Simulation summary

| crystal | symmetry | system | functional | result |
|---|---|---|---|---|
| BaSi6ON8 | No. 44 | N antisite on the O site (N_{O}), Δμ at the growth limit of lowest defect ΔHf | r2SCAN with HSE06 band edges | formation energy E_f of the defect with charge +1 for a Fermi level at the top of the valence band 1.98 eV; formation energy E_f of the defect with charge 0 for a Fermi level at the top of the valence band 1.80 eV; formation energy E_f of the defect with charge -1 for a Fermi level at the top of the valence band 3.41 eV |
| Wadsley–Roth VNb9O25 | - | gap: HSE06, wavelength: 589, thickness: 500 | r2SCAN with independent particles and HSE06's gap, at long wavelengths | static refractive index in the independent-particle approximation 2.22; long-wavelength birefringence in the independent-particle approximation 0.052 |